Simulation summary

KN3 (112) on CoAsS (010); r²SCAN+rVV10; interfacial work of separation 0.43 J/m^2; minimum interfacial distance 2.05 Å; interface dipole barrier -0.78 eV
Fm-3m LuS(100) on F-43m VFeSb(100); r²SCAN+rVV10 (remark: this method failed a lab check: work of separation); interfacial work of separation 2.23 J/m^2
Mg (0001) on Hf2S (10-10); r²SCAN+rVV10; interfacial work of separation 1.59 J/m^2; minimum interfacial distance 2.37 Å; work function of Mg minus that of Hf2S -0.417 eV
P6/mmm LaCu2(10-11) on P6/mmm TaB2(10-11); r²SCAN+rVV10; interfacial work of separation 2.60 J/m^2; minimum interfacial distance 2.06 Å; work function of LaCu2 minus that of TaB2 -1.27 eV
hexagonal La (0001) on CoSi2 (111); r²SCAN+rVV10; interfacial work of separation 3.76 J/m^2; minimum interfacial distance 2.97 Å; work function of La minus that of CoSi2 -1.84 eV
P63/mmc Ta4AlC3(0001) on P21/c La2Si2O7(011); r²SCAN+rVV10 (remark: this method failed a lab check: work of separation); interfacial work of separation 0.896 J/m^2
P41212 SiO2(001) on R-3m CaCN2(01-12); r²SCAN+rVV10; interfacial work of separation 1.00 J/m^2; minimum interfacial distance 1.75 Å; interface dipole barrier 1.53 eV
Ca2PI (10-14) on cubic ZnS (110); r²SCAN+rVV10; interfacial work of separation 0.49 J/m^2; minimum interfacial distance 2.37 Å; interface dipole barrier -1.03 eV
rhombohedral Ga2O3 (01-12) on NaCl (110); r²SCAN+rVV10; interfacial work of separation 0.664 J/m^2; minimum interfacial distance 2.16 Å; interface dipole barrier 0.883 eV
NaBr (100) on InGaAs2 (001) [zincblende (100)]; r²SCAN+rVV10; interfacial work of separation 0.471 J/m^2; minimum interfacial distance 3.07 Å; interface dipole barrier -0.917 eV
FeRh (100) on Ca4P2O (001); r²SCAN+rVV10 (remark: this method failed a lab check: work of separation); interfacial work of separation 1.90 J/m^2
Ba2ZnN2 (001) on SrHfO3 (010); r²SCAN+rVV10; interfacial work of separation 2.90 J/m^2; minimum interfacial distance 2.18 Å; interface dipole barrier -2.88 eV
Pt (100) on LaSF (001); r²SCAN+rVV10 (remark: this method failed a lab check: work of separation); interfacial work of separation 2.31 J/m^2
Sr3As4 (010) on V2O5 (001); r²SCAN+rVV10; interfacial work of separation 1.74 J/m^2; minimum interfacial distance 1.85 Å; interface dipole barrier -3.95 eV
Fe(110) on K-ended KMgF3(001) (cubic perovskite structure); r²SCAN+rVV10 (remark: this method failed a lab check: a work of adhesion's change between two substrates); interfacial work of separation 0.37 J/m^2; work of adhesion (limited to the metal's work of cohesion) 0.37 J/m^2; Young contact angle θ_Y 150 deg
SrZnF4 (101) on CuGaSe2 (101); r²SCAN+rVV10; interfacial work of separation 0.82 J/m^2; minimum interfacial distance 1.83 Å; interface dipole barrier 0.19 eV
SiGe (110) on Sr2Nb2O7 (010); r²SCAN+rVV10; interfacial work of separation 1.18 J/m^2; minimum interfacial distance 1.72 Å; interface dipole barrier 1.23 eV
MgI2 (01-11) on AlGaAs2 (100) [zincblende (110)]; r²SCAN+rVV10; interfacial work of separation 0.404 J/m^2; minimum interfacial distance 2.65 Å; interface dipole barrier -0.281 eV
KTbS2 (0001) on HfS2 (0001), coincidence cell 2; r²SCAN+rVV10; interfacial work of separation 0.291 J/m^2; minimum interfacial distance 3.07 Å; interface dipole barrier -2.75 eV
RbTbSe2 (0001) on CaZn2As2 (0001); r²SCAN+rVV10; interfacial work of separation 0.268 J/m^2; minimum interfacial distance 3.66 Å; interface dipole barrier -1.89 eV
hexagonal GaN (10-10) on K3Bi (0001); r²SCAN+rVV10; interfacial work of separation 1.16 J/m^2; minimum interfacial distance 2.68 Å; interface dipole barrier 3.12 eV
Al (111)/SrF2 (110) (fluorite structure) interface; r²SCAN+rVV10 (remark: this method failed a lab check: a work of adhesion's change between two substrates); interfacial work of separation 0.54 J/m^2; work of adhesion (limited to the metal's work of cohesion) 0.54 J/m^2; Young contact angle θ_Y 118 deg
Pnma LaBO3(101) on I-43d Bi4Si3O12(100); r²SCAN+rVV10; interfacial work of separation 0.840 J/m^2; minimum interfacial distance 2.18 Å; interface dipole barrier -1.04 eV
P-3m1 MgCl2(0001) on P-4m2 AlGaAs2(100) [zincblende (110)]; r²SCAN+rVV10; interfacial work of separation 0.154 J/m^2; minimum interfacial distance 3.48 Å; interface dipole barrier -0.0765 eV